Calculated properties

Co2RhSc3Ge3 (010) surface in Amm2, #38, 5.5 Å film
functional: PBEsol
density of states within about 0.2 eV of the Fermi level: 0.928 states/eV per atom
spin polarisation near the Fermi level: -1.78 %
largest spin moment on one atom: 0.672 μB

Ir4RhY5 in P4/mmm, #123
functional: r²SCAN
mean Bader basin volume (Y): 13.8 Å³
mean Bader basin volume (Rh): 24.8 Å³
mean Bader basin volume (Ir): 26.4 Å³

rock-salt HfC in Fm-3m, +3% biaxial strain in the (111) plane, other dimensions held
functional: PBEsol
lowest optical phonon at the zone centre (negative if imaginary): 383.3 cm⁻¹

SnRbF3 in Pmmn, #59
functional: r2SCAN+rVV10
nearest neighbours (Sn–F): 2.03 Å
nearest neighbours (Rb–F): 2.76 Å

CaZr4S8 in R-3m
functional: r²SCAN
permittivity at 633 nm (ε1): 6.2
permittivity at 633 nm (ε2): 0.23

Hg3Cs2Ge2S8 in P-1, #2, free holes
functional: r2SCAN with spin–orbit coupling
highest power factor over relaxation time (300 K): 9.9 ×10¹⁰ W/(m K² s)
highest power factor over relaxation time (600 K): 16 ×10¹⁰ W/(m K² s)

VMg4O5 in I4/m, #87, at 300 K
functional: r2SCAN+U
lattice thermal conductivity within one 100 nm grain (a): 18 W/(m K)
lattice thermal conductivity within one 100 nm grain (b): 18 W/(m K)
lattice thermal conductivity within one 100 nm grain (c): 18 W/(m K)

calcium heptafluorotantalate in P21/m, #11
functional: r²SCAN
rms displacement along one axis at 0 K (Ca): 0.053 Å
rms displacement along one axis at 0 K (Ta): 0.031 Å
rms displacement along one axis at 0 K (F): 0.064 Å